Crystal & Space group & measured & Functional & Remark & Result \\
\hline
AlFe$_{2}$Ba$_{3}$O$_{9}$ & P$\bar{3}$m1, No. 164 & - & r²SCAN & - & mean-field transition temperature T$_{MF}$ 520 K; Curie–Weiss θ 520 K; bandwidth of spin-wave excitations 154 meV \\
TlCs$_{2}$F$_{6}$ & Fm$\bar{3}$m, No. 225 & - & r²SCAN & - & mean-field transition temperature T$_{MF}$ 274 K; bandwidth of spin-wave excitations 1730 meV \\
YCo2NiGa4 & R-3m & - & r²SCAN & - & mean-field transition temperature T$_{MF}$ 326 K; Curie–Weiss θ -72 K; bandwidth of spin-wave excitations 230 meV \\
Ca2Mn2Si2C & C2/m & - & r²SCAN & - & mean-field transition temperature T$_{MF}$ 1680 K; Curie–Weiss θ 591 K; bandwidth of spin-wave excitations 603 meV \\
Mo$_{2}$La$_{5}$O$_{12}$ & P1, No. 1 & - & r²SCAN & - & mean-field transition temperature T$_{MF}$ 502 K; Curie–Weiss θ -231 K; bandwidth of spin-wave excitations 320 meV \\
(NH$_{4}$)$_{2}$Cu(PO$_{3}$F)$_{2}$·2H$_{2}$O & C2/m, No. 12 & - & r2SCAN+U+rVV10 & - & mean-field transition temperature T$_{MF}$ 33 K; Curie–Weiss θ -33 K; bandwidth of spin-wave excitations 17 meV; highest magnon speed 14 km/s \\
Zr$_{2}$YBa$_{3}$O$_{9}$ & P$\bar{3}$m1, No. 164 & - & r²SCAN & - & mean-field transition temperature T$_{MF}$ 98 K; Curie–Weiss θ 98 K; bandwidth of spin-wave excitations 699 meV \\
orthorhombic GaFeO$_{3}$ & - & - & r²SCAN & - & mean-field transition temperature T$_{MF}$ 794 K; Curie–Weiss θ -951 K; bandwidth of spin-wave excitations 95 meV \\
ZrMg$_{5}$Sc$_{2}$ & Amm2, No. 38 & - & r²SCAN & - & mean-field transition temperature T$_{MF}$ 105 K; Curie–Weiss θ 46 K \\
Ge$_{2}$VI$_{6}$ & C2/m, No. 12 & - & r2SCAN+U+rVV10 & - & mean-field transition temperature T$_{MF}$ 19 K; Curie–Weiss θ 19 K; bandwidth of spin-wave excitations 7.3 meV \\
Cs2NaCu2Cl6 & C2/m & - & r²SCAN & - & mean-field transition temperature T$_{MF}$ 49 K; Curie–Weiss θ 49 K; bandwidth of spin-wave excitations 100 meV \\
AlCo$_{2}$Mg & P4/mmm, No. 123 & - & r²SCAN & The state that began with all its spins parallel has lost its moments, and lies 22 meV per spin above this order in r2SCAN, which is far less than parallel spins do in the model. So its spins don't follow the model, and none of these values can be relied on & mean-field transition temperature T$_{MF}$ 840 K; Curie–Weiss θ -870 K; bandwidth of spin-wave excitations 550 meV \\
Sn$_{3}$MnBr$_{8}$ & R$\bar{3}$m, No. 166 & - & r2SCAN+U+rVV10 & - & mean-field transition temperature T$_{MF}$ 1.8 K; Curie–Weiss θ -5.3 K; bandwidth of spin-wave excitations 0.37 meV \\
PdCo$_{2}$Mg$_{2}$Sc$_{5}$ & P4/mbm, No. 127 & - & r²SCAN & - & mean-field transition temperature T$_{MF}$ 302 K; Curie–Weiss θ 266 K \\
FeRb$_{2}$F$_{5}$ & Pnma, No. 62 & Curie-Weiss temperature = -125 K (magnetic susceptibility) & r2SCAN+U & - & mean-field transition temperature T$_{MF}$ 125 K; Curie–Weiss θ -128 K; bandwidth of spin-wave excitations 13 meV; highest magnon speed 5.6 km/s; minimum magnon velocity v$_{min}$ 0.46 km/s \\
KGdCuO3 & C2/m & - & r²SCAN & - & mean-field transition temperature T$_{MF}$ 455 K; Curie–Weiss θ -13 K \\
Zn$_{2}$Co$_{3}$Ti$_{2}$ & R$\bar{3}$m, No. 166 & - & r²SCAN & - & mean-field transition temperature T$_{MF}$ 230 K \\
CrInCl$_{4}$ & C2/c, No. 15 & - & r2SCAN+U+rVV10 & - & mean-field transition temperature T$_{MF}$ 39 K; Curie–Weiss θ 39 K; bandwidth of spin-wave excitations 14 meV \\
Co(VO)$_{2}$(PO$_{4}$)$_{2}$·4H$_{2}$O & P$\bar{1}$, No. 2 & - & r2SCAN+U & - & mean-field transition temperature T$_{MF}$ 38 K; Curie–Weiss θ 27 K \\
alpha-CoC$_{2}$O$_{4}$·2H$_{2}$O & - & - & r2SCAN+U+rVV10 & - & mean-field transition temperature T$_{MF}$ 23 K; Curie–Weiss θ -24 K; bandwidth of spin-wave excitations 4.1 meV; highest magnon speed 3.3 km/s \\
VAgAsO$_{6}$ & C2/c, No. 15 & - & r²SCAN & - & mean-field transition temperature T$_{MF}$ 165 K; Curie–Weiss θ -190 K; bandwidth of spin-wave excitations 94 meV; highest magnon speed 78 km/s; minimum magnon velocity v$_{min}$ 8.5 km/s \\